Computed values

Compound, Space group, Functional, Unit cell volume (8 atoms) [Å³]
NiMnS2, Pmma, r²SCAN+rVV10, 122.2